DFT results

According to PBEsol, wurtzite BeO [P63mc] (+1.8% shear strain between [11-20] and [1-100]) has an E_strained − E_unstrained of 1.083 meV atom⁻¹ and a tangential stress of 2.814 GPa.
At the r2SCAN level, monoclinic SnBF4 [P21/c] shows an Im ε_inter at ħω = 0.5 eV of 10, an Im ε_inter at ħω = 0.75 eV of 7.3, an Im ε_inter at ħω = 1 eV of 6.6, an Im ε_inter at ħω = 1.25 eV of 5.6, an Im ε_inter at ħω = 1.5 eV of 5.5 and an Im ε_inter at ħω = 2 eV of 9.6.
At the r2SCAN level, Mg2(PO4)(OH) [Pnma] shows an elastic shear modulus of 61.0 GPa, a modulus of elasticity in tension of 155 GPa, a Poisson's ratio σ of 0.27, a ρ of 2.85 g/cm^3, a bulk modulus B of 113 GPa and a universal anisotropic index of 0.06. Measurements on Mg2(PO4)(OH) (holtedahlite, P31m) find a density of 2.94 g/cm³.
According to r2SCAN, cubic Ca4Rh7Sn6 [Im-3m] (remark: metallic, and in good metals electrons carry most of the heat) has a B/G of 1.88, a longitudinal sound velocity of 4.69 km/s, a transverse sound velocity of 2.61 km/s, a v_m of 2.91 km/s, a Debye temperature T_D of 320 K and a minimum lattice contribution to the thermal conductivity of 0.75 W/m-K.
According to r²SCAN+rVV10, trigonal Li2ThI6 [P-31c] has a number of electrons in occupied 6d states per Th atom of 2.3, a number of electrons in occupied 5f states per Th atom of 0.6, an occupied Th 5f band center relative to the valence band maximum of -0.70 eV, a number of electrons in occupied 5p states per I atom of 5.3 and an occupied I 5p band center relative to the valence band maximum of -1.17 eV.
According to r2SCAN, monoclinic Ca3Au3Zn [C2/m] has a ρλ along the worst axis of 27.9 ×10⁻¹⁶ Ω m².
According to r2SCAN, monoclinic Ca3Hf2ZrN6 [C2/m] has a theoretical electronic band gap of 0.8 eV.
At the PET-MAD-S 1.6 (machine-learned potential) level, rhombohedral InGa2BAs4 [R3m] (biaxially strained by -1.6% in the (0001) plane) (remark: without LO-TO splitting) shows an ω_max(Γ) of 622 cm-1.
At the r²SCAN+rVV10 shifted to the HSE06 gap level, monoclinic C6H4N2S2 [P21/c] shows a zero-frequency electronic refractive index of 1.96, an ion-clamped dielectric constant of 3.86, a RI at 589 nm of 2.06, an optical birefringence (λ → ∞) of 0.504, an optical birefringence at 589 nm of 0.628 and an Abbe's number of 12.
According to r²SCAN+rVV10, amorphous germanium-arsenic-tellurium (15 at.% Ge, 16 at.% As and 69 at.% Te) (remark: a learned potential made the glass) has a mass density of 5.39 g/cm^3.
At the r2SCAN level, tetragonal Zr4Ag [I4/mmm] shows a misfit strain for the best symmetry-preserving match to diamond(001) of 11.1 %, a minimal coincident interface area with diamond(001) within 2% mismatch of 51 Å², a misfit strain ε on the diamond(001) substrate (optimal simple match with symmetry preserved) of 11.1 % and an epitaxial strain on diamond(001) (best simple lattice match) of 11.1 %.
At the r²SCAN+rVV10 level, tetragonal NdSbTe [P4/nmm] (remark: has imaginary modes) shows a lowest phonon frequency ω_min (imaginary shown as negative) of -37 cm-1.